DFT results

Q: What does r2SCAN+rVV10 give for Ba6P2NF3 (C2/m)?
A: The elastic stiffness constant C46 is -6.2 GPa.